Simulation summary

At the r2SCAN level, monoclinic thallium barium protactinium oxide (TlBa2PaO6) [C2/m] shows an electron effective mass m* along a direction tilted 11° from the reciprocal axis a* of 2.2 m₀, a conduction-band effective mass at 11° from the c axis of 3.4 m₀ and an electron effective mass along [010] of 8.0 m₀.
According to r2SCAN+rVV10, orthorhombic sodium strontium cadmium antimonide (NaSr2Cd2Sb3) [Pnma] has an electron effective mass along [010] of 0.13 m₀, an electron m* (∥ c) of 0.53 m₀ and an electron effective mass along the a axis of 0.82 m₀.
According to r2SCAN+rVV10, IBr [Cmcm] has an electron m* (∥ c) of 0.89 m₀, an electron effective mass along [010] of 1.1 m₀ and an electron effective mass along the a axis of 4.1 m₀.
According to r2SCAN+rVV10, monoclinic Sr6As2PN [P2_1/c] has an electron effective mass along [010] of 0.20 m₀, an electron effective mass along a direction 14° from [100] of 0.22 m₀ and an electron effective mass at 14° from c* of 0.26 m₀.
According to r2SCAN, orthorhombic silver palladium oxide (Ag2PdO2) [Immm] has an electron effective mass along [010] of 0.47 m₀, an electron effective mass along the a axis of 0.54 m₀ and an electron m* (∥ c) of 0.79 m₀.
According to r2SCAN, Na2Li2PdO4 [C2/m] has an electron effective mass along [010] of 0.80 m₀, an electron m* (∥ c) of 0.91 m₀ and an electron effective mass perpendicular to the bc plane of 11 m₀.
According to r2SCAN+rVV10, orthorhombic strontium indium gallium telluride (Sr2InGaTe5) [Cmc2_1] has an electron effective mass along the a axis of 0.19 m₀, an electron m* (∥ c) of 0.49 m₀ and an electron effective mass along [010] of 1.2 m₀.
According to r2SCAN+rVV10, orthorhombic Cu3NbTe2Se2 [Cmm2] has an electron effective mass along the a axis of 0.75 m₀, an electron effective mass along [010] of 1.1 m₀ and an electron m* (∥ c) of 1.5 m₀.
According to r2SCAN+U, spodiosite-type Ca2CrO4Cl has an electron m* (∥ c) of 2.7 m₀, an electron effective mass along [010] of 2.7 m₀ and an electron effective mass along the a axis of 13 m₀.
At the r2SCAN level, monoclinic sodium manganese plutonium sulfide (Na2Mn3PuS6) [C2/m] shows an electron effective mass at 18° from c* of 5.0 m₀, an electron effective mass along a direction 18° from [100] of 8.5 m₀ and an electron effective mass along [010] of 27 m₀.
At the r2SCAN+U level, triclinic magnesium titanium oxide (MgTi4O8) [P1] shows an effective electron mass along a direction 3° from [010] of 2.2 m₀, an electron effective mass at 5° from c* of 24 m₀ and an electron effective mass along a direction 16° from [100] of 46 m₀.
At the r2SCAN level, YCuW2O8 [P2/c] shows an electron effective mass along [010] of 2.4 m₀, a me* (3° from [10−1]) of 2.8 m₀ and an electron effective mass m* along a direction tilted 23° from the reciprocal axis a* of 8.3 m₀.
At the r2SCAN level, trigonal cesium silver chromium oxide (Cs3AgCr2O8) [P-3m1] shows an in-plane (ab) electron effective mass of 8.8 m₀ and an electron m* (∥ c) of 5.3 m₀.
At the r2SCAN level, trigonal GdYO2S [P3m1] shows an in-plane (ab) electron effective mass of 0.87 m₀ and an electron m* (∥ c) of 1.1 m₀.
According to r2SCAN+rVV10, C6H2Cl3NO2 [P-1] has a me* (12° from [111]) of 12 m₀ and a me* (23° from [11−1]) of 24 m₀.
At the r2SCAN+rVV10 level, triclinic C18H15AgN4O4 [P-1] shows an effective electron mass along a direction 4° from [010] of 5.0 m₀ and a me* (17° from [10−1]) of 16 m₀.
At the r2SCAN level, orthorhombic silver selenide (Ag2Se) [Cmcm] shows an electron effective mass along [010] of 0.19 m₀, an electron effective mass along the a axis of 0.30 m₀ and an electron m* (∥ c) of 0.53 m₀. Experiment gives Ag2Se (P212121) an electron mass of 0.19 m_e (in equilibrium with silver) and an electron mass of 0.32 m_e.
According to r2SCAN, rhombohedral CaGeF6 [R-3] has an in-plane (ab) electron effective mass of 0.70 m₀ and an electron m* (∥ c) of 0.68 m₀.
At the r2SCAN+U level, Na2LaCeTi4O12 [C2] shows an electron effective mass perpendicular to the bc plane of 0.85 m₀, an electron m* (∥ c) of 0.98 m₀ and an electron effective mass along [010] of 0.98 m₀.
According to r2SCAN, rhombohedral Na4Pu3SbS8 [R-3m] has an in-plane (ab) electron effective mass of 7.2 m₀ and an electron m* (∥ c) of 47 m₀.
According to r2SCAN, monoclinic Nd5O4(TeO3)2Cl3 [C2/m] has an electron effective mass along [010] of 0.63 m₀, an electron m* (∥ c) of 1.2 m₀ and an electron effective mass along the a axis of 35 m₀.
According to r2SCAN+rVV10, monoclinic RbKPoSe4 [Cm] has a me* (22° from [101]) of 0.17 m₀, a me* (18° from [10−1]) of 2.2 m₀ and an electron effective mass along [010] of 5.8 m₀.
According to r2SCAN+U, MnGeF6 [P21/c] has an electron effective mass along [010] of 0.59 m₀, an electron effective mass at 2° from c* of 0.60 m₀ and an electron effective mass along a direction 2° from [100] of 0.62 m₀.
According to r2SCAN, triclinic hafnium titanium oxide (HfTi3O8) [P-1] has an electron effective mass along a direction 32° from [100] of 4.7 m₀, an electron effective mass at 32° from the normal to the ac plane of 11 m₀ and a conduction-band effective mass at 8° from the c axis of 19 m₀.
According to r2SCAN+rVV10, tetragonal Cs2PbICl3 [I4mm] has an in-plane (ab) electron effective mass of 0.29 m₀ and an electron m* (∥ c) of 3.2 m₀.
At the r2SCAN+rVV10 level, monoclinic C14H16N14Zn [C2/m] shows a conduction-band effective mass at 2° from the c axis of 1.5 m₀, an electron effective mass along [010] of 1.9 m₀ and an electron effective mass m* along a direction tilted 2° from the reciprocal axis a* of 4.8 m₀.
According to r2SCAN, orthorhombic Na4Au2SbP [Amm2] has an electron effective mass along the a axis of 0.081 m₀, an electron effective mass along [010] of 0.56 m₀ and an electron m* (∥ c) of 0.62 m₀.
At the r2SCAN level, orthorhombic strontium tantalum oxide (Sr4Ta2O9) [Pbcn] shows an electron m* (∥ c) of 0.66 m₀, an electron effective mass along the a axis of 0.70 m₀ and an electron effective mass along [010] of 0.84 m₀.
According to r2SCAN+rVV10, orthorhombic cesium yttrium cadmium selenide (CsYCdSe3) [Cmcm] has an electron effective mass along the a axis of 0.30 m₀, an electron m* (∥ c) of 1.2 m₀ and an electron effective mass along [010] of 1.2 m₀.
According to r2SCAN+U, monoclinic chromium tin fluoride (CrSnF4) [C2/c] has an electron effective mass m* along a direction tilted 10° from the reciprocal axis a* of 0.82 m₀, a conduction-band effective mass at 10° from the c axis of 0.90 m₀ and an electron effective mass along [010] of 0.97 m₀.
According to r2SCAN, trigonal barium protactinium molybdenum oxide (BaPaMoO6) [P-31c] has an in-plane (ab) electron effective mass of 1.8 m₀ and an electron m* (∥ c) of 6.9 m₀.
At the r2SCAN level, tetragonal copper zinc oxide (Cu2ZnO4) [I4_1/amd] shows an in-plane (ab) electron effective mass of 1.4 m₀ and an electron m* (∥ c) of 16 m₀.